DFT results

Compound & Space group & System & Theory & Atom-projected moment m of the Mn atoms closest to the surface [Bohr magnetons] \\
\hline
BaMnSbF & P4/nmm & (102) surface, ending in MnF over Sb & r2SCAN+rVV10 & 4.22 \\